First-principles data

With PBEsol+D3, we obtain for Cu2AgPS4 (#31) a unit cell volume of 279.3 Å³, a number of formula units Z of 2 and a volume per atom of 17.46 Å³.
Calculations on Co5Ni4Ag3 (Cm) with EAM (force field) yield a unit cell volume (Z = 2) of 307.6 Å³.
Calculations on ZrInN2 (#74) with r2SCAN yield a unit cell volume of 402.3 Å³, a number of formula units Z of 8 and a volume per atom of 12.57 Å³.
With PET-OMat-S+D3(BJ) (machine-learned potential), we obtain for BiSbSeTe2 (#160) a unit cell volume (hexagonal axes, Z = 3) of 459.1 Å³ and a volume per atom of 30.61 Å³.
With PBEsol, we obtain for SiGe9 (#44) a unit cell volume (20 atoms) of 453.0 Å³.
Calculations on SnBrCl (#38) with optB86b-vdW yield a unit cell volume of 514.8 Å³ and a number of formula units Z of 6.
Calculations on TiBr2 (P-3m1) with LDA yield a unit cell volume of 64.82 Å³, a number of atoms in the cell of 3 and a volume per atom of 21.61 Å³.
Calculations on SnRh (#62) with SevenNet-l3i5 (machine-learned potential) (remark: doubtful: it relaxed to a cell whose proportions differ from the given one's by over 8%) yield a unit cell volume (Z = 4) of 152.4 Å³ and a volume per atom of 19.05 Å³.